ThCr2Si2-type Co₂SrP₂ was studied in DFT (r2SCAN) (remark: the magnetic order is undecided), where its magnetic moment per atom equals 0.22 Bohr magnetons per atom.
tetragonal Hg₂Pd₅Ti (I4/mmm, tetragonal) was studied in DFT (r2SCAN), where its magnetic moment per atom equals 0.00 Bohr magnetons per atom.
Within r²SCAN+U+rVV10, MnBr2Cl (Pnna) is found to have a magnetic moment per atom of 1.00 Bohr magnetons per atom.
Within DFT (r2SCAN), LaRh2Al3 (P6/mmm) is found to have a magnetic moment per atom of 0.09 Bohr magnetons per atom.
orthorhombic MnSr₂O₃ (Pmn2₁, orthorhombic) was studied in DFT (r2SCAN), where its magnetic moment per atom equals 0.00 Bohr magnetons per atom.
Sc3CoCu (Fmmm) was studied in DFT (r2SCAN), where its magnetic moment per atom equals 0.00 Bohr magnetons per atom.
Within HSE12, orthorhombic TiSc₂Te₄ (Cmmm, orthorhombic) (at the lattice parameters of Sc₂HfTe₄) is found to have a magnetic moment per atom of 0.26 Bohr magnetons per atom.
Ni6GaSn (P-6m2) was studied in DFT (r2SCAN), where its magnetic moment per atom equals 0.00 Bohr magnetons per atom.
Within DFT (r2SCAN), tetragonal PtCo₂V₂ (P4/mbm, tetragonal) is found to have a magnetic moment per atom of 0.00 Bohr magnetons per atom.
Within DFT (r2SCAN), tetragonal Ni₄Fe₃V (I4/mmm, tetragonal) is found to have a magnetic moment per atom of 1.12 Bohr magnetons per atom.
Within DFT (PBEsol), Mn2Fe3Co5 (P4/mmm) (at 12 GPa) is found to have a magnetic moment per atom of 0.67 Bohr magnetons per atom.
orthorhombic AlMgH₅ (C222₁, orthorhombic) was studied in DFT (r2SCAN), where its magnetic moment per atom equals 0.00 Bohr magnetons per atom.